First-principles data

| formula | functional | remark | n-type barrier height [eV] | p-type barrier height [eV] |
|---|---|---|---|---|
| film of MoP(10-11) on AlPO4(0001) | r²SCAN+rVV10 with HSE06 band edges | this method failed a lab check: a barrier's change between two metals on one substrate | 3.81 | 4.03 |